Computed values

At the WC level, Co3N (P-6m2) shows a net moment of 0.92 μB/atom. At the r²SCAN+rVV10 level, La6FeBi2 (P-62m) shows a net moment of 0.00 μB/atom. According to r²SCAN+rVV10, tetragonal RaEuCl4 (P4/mmm, tetragonal) has a net moment of 1.17 μB/atom. According to r2SCAN meta-GGA, Y2FeCu (Amm2) has a net moment of 0.00 μB/atom. According to r2SCAN meta-GGA, CsPd14AgBS2 (P1) has a net moment of 0.00 μB/atom. According to rSCAN, tetragonal YMnSi (P4/nmm, tetragonal) (lattice parameters set to LaMnSi values) has a net moment of 0.67 μB/atom. According to r²SCAN+rVV10, rhombohedral Rb4NaPa3Te8 (R-3m, rhombohedral) has a net moment of 0.00 μB/atom. At the r2SCAN meta-GGA level, Sr2Hf2Ta3Fe4Sb5S2 (I-4m2) shows a net moment of 0.00 μB/atom. At the SOGGA level, hcp Co (P63/mmc) (spins up-down-up-down) shows a net moment of 0.00 μB/atom. Measurements on Co (P63/mmc) find a saturation moment per atom of 1.72 μB (from saturation magnetisation). According to r2SCAN meta-GGA, tetragonal Sc2TiInO (P4/mmm, tetragonal) (lattice parameters set to Sc2TiAlO values) has a net moment of 0.24 μB/atom. According to r2SCAN meta-GGA, tetragonal Nb6RuZn (P4/mmm, tetragonal) has a net moment of 0.00 μB/atom. At the r²SCAN+U level, monoclinic VP4O12 (C2/c, monoclinic) shows a net moment of 0.06 μB/atom. At the AM05 level, orthorhombic MgMnPt2 (Pmmm, orthorhombic) (uniaxial strain ε = +1.5% along [110]) shows a net moment of 0.00 μB/atom. According to r²SCAN+rVV10, rhombohedral Ni4As3Se5 (R3, rhombohedral) has a net moment of 0.06 μB/atom. At the HSE06 hybrid DFT level, orthorhombic TaGaSi (Cmcm, orthorhombic) shows a net moment of 0.00 μB/atom. At the r2SCAN meta-GGA level, monoclinic V8Cr2Mn (C2/m, monoclinic) shows a net moment of 0.17 μB/atom.